rock-salt sodium iodide
functional: HSE06@PBE
calculated band gap: 4.6 eV
experimental value: band gap 5.86 eV

β-Fe2O(PO4) (I41/amd)
functional: HSE
formation energy: -2.1 eV per atom